crystal  symmetry  system  functional  remark  result
InO  I4/mmm  electrons  r²SCAN with spin–orbit coupling  -  thermopower at room temperature for a doping level of 1e+18 cm⁻³ -273 uV/K; thermopower at room temperature for a doping level of 1e+19 cm⁻³ -106 uV/K; thermopower at room temperature for a doping level of 1e+20 cm⁻³ -28 uV/K
AuSiAs  C2  mobile holes (h⁺)  r²SCAN with spin–orbit coupling  The undoped crystal's own electrons and holes change the coefficient by 10 μV/K or more up to 10¹⁸ per cm³ at 600 K and up to 10¹⁹ at 900 K, and the second set's often at heavier doping and lower temperature too. Those values hang on the gap, and on giving electrons and holes the same relaxation time. r2SCAN usually makes a gap too narrow. HSE06 gives these bands a gap of 0.78 eV  thermopower at room temperature for a doping level of 1e+18 cm⁻³ 456 uV/K; thermopower at room temperature for a doping level of 1e+19 cm⁻³ 269 uV/K; thermopower at room temperature for a doping level of 1e+20 cm⁻³ 130 uV/K; thermopower at room temperature for a doping level of 1e+21 cm⁻³ 47 uV/K
rock-salt YBi  Fm-3m  holes  HSE06 with spin–orbit coupling  -  thermopower at room temperature for a doping level of 1e+18 cm⁻³ -7 uV/K; thermopower at room temperature for a doping level of 1e+19 cm⁻³ -7 uV/K; thermopower at room temperature for a doping level of 1e+20 cm⁻³ -6 uV/K; thermopower at room temperature for a doping level of 1e+21 cm⁻³ -1 uV/K
InAlO2  R-3m  electrons  r²SCAN with spin–orbit coupling  The undoped crystal's own electrons and holes change the coefficient by 10 μV/K or more up to 10¹⁸ per cm³ at 300 K, up to 10¹⁹ at 600 K and up to 10²⁰ at 900 K, and the second set's often at heavier doping and lower temperature too. Those values, of which some even have their sign reversed, hang on the gap, and on giving electrons and holes the same relaxation time. r2SCAN usually makes a gap too narrow. HSE06 gives these bands a gap of 0.38 eV  thermopower at room temperature for a doping level of 1e+18 cm⁻³ -326 uV/K; thermopower at room temperature for a doping level of 1e+19 cm⁻³ -326 uV/K; thermopower at room temperature for a doping level of 1e+20 cm⁻³ -159 uV/K; thermopower at room temperature for a doping level of 1e+21 cm⁻³ -41 uV/K
defect chalcopyrite zinc gallium selenide  -  mobile holes (h⁺)  r²SCAN with spin–orbit coupling  -  thermopower at room temperature for a doping level of 1e+18 cm⁻³ 536 uV/K; thermopower at room temperature for a doping level of 1e+19 cm⁻³ 340 uV/K; thermopower at room temperature for a doping level of 1e+20 cm⁻³ 163 uV/K; thermopower at room temperature for a doping level of 1e+21 cm⁻³ 58 uV/K
Mg2Ir5AlB2  P4/mbm  mobile holes (h⁺)  r²SCAN with spin–orbit coupling  The undoped crystal's own electrons and holes change the coefficient by 10 μV/K or more up to 10²¹ per cm³ at 300 K, up to 10²¹ at 600 K and up to 10²¹ at 900 K, and the second set's often at heavier doping and lower temperature too. Those values hang on the overlap, and on giving electrons and holes the same relaxation time. r2SCAN can close a real gap  thermopower at room temperature for a doping level of 1e+18 cm⁻³ 7 uV/K; thermopower at room temperature for a doping level of 1e+19 cm⁻³ 7 uV/K; thermopower at room temperature for a doping level of 1e+20 cm⁻³ 6 uV/K; thermopower at room temperature for a doping level of 1e+21 cm⁻³ 4 uV/K
BaAgTeF  P4/nmm  electrons  HSE06 with spin–orbit coupling  -  thermopower at room temperature for a doping level of 1e+18 cm⁻³ -340 uV/K; thermopower at room temperature for a doping level of 1e+19 cm⁻³ -157 uV/K; thermopower at room temperature for a doping level of 1e+20 cm⁻³ -49 uV/K
CaSnTeO6  P312  electrons as charge carriers  r²SCAN with spin–orbit coupling  -  thermopower at room temperature for a doping level of 1e+18 cm⁻³ -386 uV/K; thermopower at room temperature for a doping level of 1e+19 cm⁻³ -198 uV/K; thermopower at room temperature for a doping level of 1e+20 cm⁻³ -61 uV/K
Ag3PTe4  Pmn21  mobile holes (h⁺)  HSE06 with spin–orbit coupling  -  thermopower at room temperature for a doping level of 1e+18 cm⁻³ 352 uV/K; thermopower at room temperature for a doping level of 1e+19 cm⁻³ 177 uV/K; thermopower at room temperature for a doping level of 1e+20 cm⁻³ 59 uV/K; thermopower at room temperature for a doping level of 1e+21 cm⁻³ 46 uV/K
Na7Al3O8  P-1  mobile holes (h⁺)  r²SCAN with spin–orbit coupling  The holes are so heavy that they may hop rather than move in bands, which the calculation assumes  thermopower at room temperature for a doping level of 1e+18 cm⁻³ 758 uV/K; thermopower at room temperature for a doping level of 1e+19 cm⁻³ 560 uV/K; thermopower at room temperature for a doping level of 1e+20 cm⁻³ 361 uV/K; thermopower at room temperature for a doping level of 1e+21 cm⁻³ 160 uV/K
NaCaAlF6  P321  electrons as charge carriers  r²SCAN with spin–orbit coupling  -  thermopower at room temperature for a doping level of 1e+18 cm⁻³ -423 uV/K; thermopower at room temperature for a doping level of 1e+19 cm⁻³ -231 uV/K; thermopower at room temperature for a doping level of 1e+20 cm⁻³ -78 uV/K
La2SiO4(CN2)  P21/c  holes  HSE06 with spin–orbit coupling  -  thermopower at room temperature for a doping level of 1e+18 cm⁻³ 668 uV/K; thermopower at room temperature for a doping level of 1e+19 cm⁻³ 470 uV/K; thermopower at room temperature for a doping level of 1e+20 cm⁻³ 276 uV/K; thermopower at room temperature for a doping level of 1e+21 cm⁻³ 100 uV/K
InAsTe3  P21/m  electrons  HSE06 with spin–orbit coupling  -  thermopower at room temperature for a doping level of 1e+18 cm⁻³ -94 uV/K; thermopower at room temperature for a doping level of 1e+19 cm⁻³ -126 uV/K; thermopower at room temperature for a doping level of 1e+20 cm⁻³ -56 uV/K
Sr5Sn3  I4/mcm  mobile holes (h⁺)  r²SCAN with spin–orbit coupling  The undoped crystal's own electrons and holes change the coefficient by 10 μV/K or more up to 10²¹ per cm³ at 300 K, up to 10²¹ at 600 K and up to 10²¹ at 900 K, and the second set's often at heavier doping and lower temperature too. Those values, of which some even have their sign reversed, hang on the overlap, and on giving electrons and holes the same relaxation time. r2SCAN can close a real gap. HSE06 gives these bands no gap  thermopower at room temperature for a doping level of 1e+18 cm⁻³ -9 uV/K; thermopower at room temperature for a doping level of 1e+20 cm⁻³ 23 uV/K; thermopower at room temperature for a doping level of 1e+21 cm⁻³ 50 uV/K
Na3MoO3N  Pmn21  mobile holes (h⁺)  HSE06 with spin–orbit coupling  The holes are so heavy that they may hop rather than move in bands, which the calculation assumes  thermopower at room temperature for a doping level of 1e+18 cm⁻³ 826 uV/K; thermopower at room temperature for a doping level of 1e+19 cm⁻³ 627 uV/K; thermopower at room temperature for a doping level of 1e+20 cm⁻³ 430 uV/K; thermopower at room temperature for a doping level of 1e+21 cm⁻³ 239 uV/K
ErPdSb  F-43m  electrons as charge carriers  HSE06  -  thermopower at room temperature for a doping level of 1e+18 cm⁻³ -581 uV/K; thermopower at room temperature for a doping level of 1e+19 cm⁻³ -383 uV/K; thermopower at room temperature for a doping level of 1e+20 cm⁻³ -190 uV/K; thermopower at room temperature for a doping level of 1e+21 cm⁻³ -46 uV/K